Fe2Co3 (C2/m) by DFT (r2SCAN) -> DOS at the Fermi level 0.58 per eV per atom
monoclinic Se6Sn3Tl2 (C2/m) by r²SCAN+rVV10 -> DOS at the Fermi level 0.53 per eV per atom
tetragonal CuGe3Ni12 (P4/mmm) by DFT (r2SCAN) -> DOS at the Fermi level 0.77 per eV per atom
MgFe3B2 (P6422) by DFT (r2SCAN) -> DOS at the Fermi level 0.39 per eV per atom
monoclinic AgCa3Ni (P21/m) by DFT (r2SCAN) -> DOS at the Fermi level 0.60 per eV per atom
monoclinic Ce3N2Te2 (C2/m) by DFT (r2SCAN) -> DOS at the Fermi level 1.58 per eV per atom
orthorhombic MgRhZn (Amm2) by DFT (r2SCAN) -> DOS at the Fermi level 0.24 per eV per atom
tetragonal BaGe2NiPd (I-4m2) by DFT (r2SCAN) -> DOS at the Fermi level 0.55 per eV per atom
tetragonal Al2B2Co5Zn (P4/mbm) by DFT (r2SCAN) -> DOS at the Fermi level 0.27 per eV per atom
monoclinic AlBiS (C2/m) by r²SCAN+rVV10 -> DOS at the Fermi level 0.074 per eV per atom
hexagonal NiPb3Tm5 (P63/mcm) by DFT (r2SCAN) -> DOS at the Fermi level 0.69 per eV per atom
tetragonal Ir5Rh4 (I4/mmm) by DFT (r2SCAN) -> DOS at the Fermi level 0.94 per eV per atom
tetragonal Ge3Rh4SbY2 (P-4m2) by DFT (r2SCAN) -> DOS at the Fermi level 0.40 per eV per atom
tetragonal FeNi14Si (P4/mmm) by DFT (r2SCAN) -> DOS at the Fermi level 1.14 per eV per atom
tetragonal MgRhV (I4/mmm) by DFT (r2SCAN) -> DOS at the Fermi level 0.41 per eV per atom
orthorhombic B4Ca2Co2Ir3 (Fmmm) by DFT (r2SCAN) -> DOS at the Fermi level 0.44 per eV per atom
tetragonal Au2CaMg2 (I4/mmm) by DFT (r2SCAN) -> DOS at the Fermi level 0.41 per eV per atom
cubic Au4PdSr (F-43m) by DFT (r2SCAN) -> DOS at the Fermi level 0.22 per eV per atom
tetragonal Ag4LaZn8 (I4/mmm) by DFT (r2SCAN) -> DOS at the Fermi level 0.49 per eV per atom
La2NiTiS5 (Cmc21) by DFT (r2SCAN) -> DOS at the Fermi level 0.036 per eV per atom
hexagonal Al3Cu2PdSc3 (P-62m) by DFT (r2SCAN) -> DOS at the Fermi level 0.50 per eV per atom
triclinic CrV3W3 (P-1) by DFT (r2SCAN) -> DOS at the Fermi level 0.69 per eV per atom
orthorhombic Cu2Hf2Sn (Cmmm) by DFT (r2SCAN) -> DOS at the Fermi level 0.72 per eV per atom
orthorhombic In9Pd2Sr3 (Immm) by DFT (r2SCAN) -> DOS at the Fermi level 0.35 per eV per atom